Computed values

With r2SCAN, we obtain for Li6MoO6 (R-3) a volume of the unit cell (hexagonal axes) of 378.1 Å³ and a number of formula units Z of 3.
With PBE, we obtain for Os3NiSb3As5 (Pm) a volume of the conventional unit cell (Z = 1) of 228.3 Å³.
Calculations on WPoOCl6 (C2) with r2SCAN+rVV10 yield a unit cell volume (18 atoms) of 467.6 Å³ and a volume per atom of 25.98 Å³.
With r2SCAN+rVV10, we obtain for SrHg2Se2S (Cmc2_1) a cell volume V of 634.6 Å³ and a number of atoms in the cell of 24.
With r2SCAN+D3(BJ)-ATM, we obtain for YAgS2 (C2) a unit-cell volume (Z = 2) of 175.4 Å³ and a volume per atom of 21.92 Å³.
Calculations on Y3SbO6 (I2_13) with r2SCAN yield a volume of the conventional unit cell (Z = 8) of 1214 Å³.
Calculations on CsKH6SnO6 (R3) with r2SCAN yield a conventional cell volume (hexagonal axes, Z = 3) of 524.5 Å³ and a volume per atom of 11.65 Å³.
With r2SCAN, we obtain for KLaO2 (R-3m) a unit-cell volume (hexagonal axes, 12 atoms) of 222.7 Å³ and a volume per atom of 18.56 Å³.
With PBEsol, we obtain for Ta2TiMoP4 (Pmm2) a unit cell volume (8 atoms) of 119.7 Å³ and a volume per atom of 14.96 Å³.
Calculations on Pt5IrGe3 (Amm2) with PBEsol yield a cell volume (Z = 2) of 271.6 Å³.
Calculations on P2O2F4 (P1) with r2SCAN+D4 yield a unit cell volume of 119.7 Å³ and a number of formula units Z of 1.
Calculations on Sc3HfZr2P6 (C2/m) with r2SCAN+rVV10+SOC yield a cell volume (24 atoms) of 439.8 Å³.
Calculations on BeS (P-3m1) with rVV10 yield a volume of the unit cell (Z = 2) of 63.74 Å³ and a volume per atom of 15.93 Å³.
Calculations on Ni5PbSi (P4/mmm) with PBEsol yield a unit cell volume of 88.79 Å³ and a number of formula units Z of 1.
Calculations on PbLaSn2O6 (R32) with LDA yield a unit cell volume (hexagonal axes, 30 atoms) of 412.4 Å³ and a volume per atom of 13.75 Å³.
Calculations on AuGa (Pnma) with PET-OMat-S (machine-learned potential) (remark: doubtful: it relaxed to a cell whose proportions differ from the given one's by over 8%) yield a unit cell volume of 147.6 Å³ and a number of formula units Z of 4.